{"formula": "Zr3Sn4Sb2", "sg": "C2", "case": "(001) surface, sites: 1", "xc": "RPA, on RPBE's structures", "E_ads(H) from the RPA [eV]": -0.09}